Simulation summary

Formula & Space group & Case & Theory & Result \\
\hline
Ca$_2$Al$_3$ intermetallic & Fdd2 & (100) facet, 12.7 Å film & DFT (r2SCAN) & average nearest-neighbor distance 2.819 Å; film thickness t from the outermost nuclear positions 11.65 Å; shortest interatomic distance 2.592 Å \\
AgCu$_3$ intermetallic & P4/nmm & (001) facet, 13.7 Å film & DFT (r2SCAN) & average nearest-neighbor distance 2.534 Å; film thickness t from the outermost nuclear positions 11.39 Å; shortest interatomic distance 2.476 Å \\
Mo$_3$Co$_4$Sn$_2$ intermetallic & P$\bar{3}$m1 & +3.38% shear strain between [1-100] and [0001] & DFT (r2SCAN) & average nearest-neighbor distance 2.613 Å; minimum first-shell coordination distance d$_{min}$ of Mo 2.611 Å; maximum first-shell Mo–neighbour separation r$_{max}$ 3.102 Å \\
Zr$_6$ZnSb$_2$ (zirconium zinc antimonide) & P$\bar{6}$2m & (10$\bar{1}$0) facet, 19.8 Å film & DFT (r2SCAN) & average nearest-neighbor distance 2.852 Å; film thickness t from the outermost nuclear positions 18.03 Å; shortest interatomic distance 2.680 Å \\
Sc$_2$Zr$_2$N$_3$ (scandium zirconium nitride) & - & (001) thin film, about 11 Å thick (on the ordered crystal's own axes), with Hf for the outermost Zr & DFT-PBEsol & average nearest-neighbor distance 2.139 Å; thickness between the outermost atoms 9.125 Å; separation between a replacement atom and the closest atom in the rest of the thin film 2.043 Å \\
Sr$_3$BiO$_6$ (strontium bismuth oxide) & R$\bar{3}$ & +1% uniaxial strain along [0001], other dimensions held & DFT (r2SCAN) & average nearest-neighbor distance 2.220 Å; minimum first-shell coordination distance d$_{min}$ of Bi 2.106 Å; maximum first-shell Bi–neighbour separation r$_{max}$ 2.106 Å \\
Ga$_3$P$_2$As & I$\bar{4}$m2 & -3% biaxial strain in the (001) plane, other dimensions held & DFT (r2SCAN) & average nearest-neighbor distance 2.333 Å; minimum first-shell coordination distance d$_{min}$ of As 2.382 Å; maximum first-shell As–neighbour separation r$_{max}$ 2.382 Å \\
Ta$_4$Mo intermetallic & R$\bar{3}$m & +2.25% uniaxial strain along [11-20], other dimensions held & DFT (r2SCAN) & average nearest-neighbor distance 2.773 Å; minimum first-shell coordination distance d$_{min}$ of Ta 2.747 Å; maximum first-shell Ta–neighbour separation r$_{max}$ 3.281 Å \\
GaY$_3$Se$_4$S$_2$ & P1 & +3.6% biaxial strain in the (001) plane, other dimensions held & DFT (r2SCAN) & average nearest-neighbor distance 2.590 Å; minimum first-shell coordination distance d$_{min}$ of Ga 2.315 Å; maximum first-shell Ga–neighbour separation r$_{max}$ 2.448 Å \\
Co2V2O7 & C2/m & (010) surface, 8.5 Å film & hybrid DFT (HSE06) & average nearest-neighbor distance 1.744 Å; film thickness t from the outermost nuclear positions 7.267 Å; shortest interatomic distance 1.672 Å \\
CN & Pnnm & +2.4% biaxial strain in the (010) plane, other dimensions held & DFT (r2SCAN) & average nearest-neighbor distance 1.453 Å; minimum first-shell coordination distance d$_{min}$ of N 1.453 Å; maximum first-shell N–neighbour separation r$_{max}$ 1.498 Å \\
Ca$_3$Al$_2$Ge$_4$ (calcium aluminum germanide) & C2/m & (110) facet, 3.8 Å film & DFT (r2SCAN) & average nearest-neighbor distance 2.619 Å; film thickness t from the outermost nuclear positions 2.735 Å; shortest interatomic distance 2.436 Å \\
AlNi intermetallic & C2/m & +3% biaxial strain in the (001) plane, other dimensions held & DFT (r2SCAN) & average nearest-neighbor distance 2.431 Å; minimum first-shell coordination distance d$_{min}$ of Ni 2.411 Å; maximum first-shell Ni–neighbour separation r$_{max}$ 2.863 Å \\
Ti2VSe6 & C2/m & sheet, 1 layer & rVV10 & average nearest-neighbor distance 2.556 Å; thickness between the outermost atoms 3.150 Å; lattice constant a 3.515 Å; unit cell dimension b 18.28 Å \\
Pd$_3$Zn$_2$Al$_2$ intermetallic & R$\bar{3}$m & (0001) facet, 6.8 Å film & DFT (r2SCAN) & average nearest-neighbor distance 2.509 Å; film thickness t from the outermost nuclear positions 5.089 Å; shortest interatomic distance 2.483 Å \\
ScIrO4 & P21/c & (010) surface, 7.6 Å film & DFT (r2SCAN) & average nearest-neighbor distance 1.911 Å; film thickness t from the outermost nuclear positions 7.105 Å; shortest interatomic distance 1.802 Å \\
PtCu$_3$ intermetallic & P4/nmm & +2.4% biaxial strain in the (001) plane, other dimensions held & DFT (r2SCAN) & average nearest-neighbor distance 2.555 Å; minimum first-shell coordination distance d$_{min}$ of Pt 2.647 Å; maximum first-shell Pt–neighbour separation r$_{max}$ 2.855 Å \\
Sr2PdO4 & Pbam & (010) surface, 14.6 Å film & hybrid DFT (HSE06) & average nearest-neighbor distance 2.129 Å; film thickness t from the outermost nuclear positions 13.49 Å; shortest interatomic distance 1.998 Å \\
CaMgPt$_4$ intermetallic & F$\bar{4}$3m & on the lattice of CaMgNi4 & DFT-PBEsol & average nearest-neighbor distance 2.579 Å; average nearest-neighbor distance at the 6-coordinate Pt site 2.442 Å \\
Fe$_2$Pd$_8$Au intermetallic & - & (001) thin film, about 12 Å thick (on the ordered crystal's own axes), with Ni for the outermost Pd & DFT-PBEsol & average nearest-neighbor distance 2.561 Å; thickness between the outermost atoms 10.70 Å; separation between a replacement atom and the closest atom in the rest of the thin film 2.494 Å \\
BaCu2Se2 & P-3m1 & (11-20) surface, 4.2 Å film & hybrid DFT (HSE06) & average nearest-neighbor distance 2.527 Å; film thickness t from the outermost nuclear positions 2.295 Å; shortest interatomic distance 2.370 Å \\
PbCdZn2Se4 & I-4 & (100) surface, 9.2 Å film & hybrid DFT (HSE06) & average nearest-neighbor distance 2.512 Å; film thickness t from the outermost nuclear positions 9.621 Å; shortest interatomic distance 2.383 Å \\
TiAl$_3$ intermetallic & - & (111) thin film, about 9 Å thick, with Ir for the outermost Al & DFT-PBEsol & average nearest-neighbor distance 2.575 Å; thickness between the outermost atoms 6.920 Å; separation between a replacement atom and the closest atom in the rest of the thin film 2.540 Å \\
Na3Bi & P-3c1 & (10-10) surface, 13.5 Å film & hybrid DFT (HSE06) & average nearest-neighbor distance 3.140 Å; film thickness t from the outermost nuclear positions 11.11 Å; shortest interatomic distance 3.017 Å \\
LaInSeS & Pm & on the lattice of LaAlSeS & hybrid DFT (HSE06) & average nearest-neighbor distance 2.698 Å; average nearest-neighbor distance at the 3-coordinate In site 2.617 Å \\
TlGeI3 & Pnma & (010) surface, 4.3 Å film & hybrid DFT (HSE06) & average nearest-neighbor distance 2.859 Å; film thickness t from the outermost nuclear positions 4.576 Å; shortest interatomic distance 2.708 Å \\
CoCu2Al4 & C2/m & (100) surface, 12.5 Å film & DFT (r2SCAN) & average nearest-neighbor distance 2.511 Å; film thickness t from the outermost nuclear positions 11.38 Å; shortest interatomic distance 2.400 Å \\
Ca$_8$Pd$_6$CuAg intermetallic & Fmm2 & -4.5% biaxial strain in the (100) plane, other dimensions held & DFT (r2SCAN) & average nearest-neighbor distance 2.761 Å; minimum first-shell coordination distance d$_{min}$ of Cu 2.505 Å; maximum first-shell Cu–neighbour separation r$_{max}$ 2.505 Å \\
In$_5$N$_2$PAs$_2$ & R3m & +2.4% biaxial strain in the (0001) plane, other dimensions held & DFT (r2SCAN) & average nearest-neighbor distance 2.391 Å; minimum first-shell coordination distance d$_{min}$ of As 2.578 Å; maximum first-shell As–neighbour separation r$_{max}$ 2.681 Å \\
CoPdPt$_2$N (cobalt palladium platinum nitride) & P4/mmm & on the lattice of CoPdNi2N & DFT (r2SCAN) & average nearest-neighbor distance 2.041 Å; average nearest-neighbor distance at the 2-coordinate Pt site 1.899 Å \\
ScNb$_3$Zr$_2$ intermetallic & P$\bar{6}$2m & on the lattice of ScHf3Zr2 & DFT (r2SCAN) & average nearest-neighbor distance 3.134 Å; average nearest-neighbor distance at the 12-coordinate Nb site 3.192 Å \\
TlCu$_3$S$_2$ (thallium copper sulfide) & P$\bar{3}$m1 & on the lattice of KCu3S2 & DFT (r2SCAN) & average nearest-neighbor distance 2.357 Å; average nearest-neighbor distance at the 6-coordinate Tl site 3.313 Å \\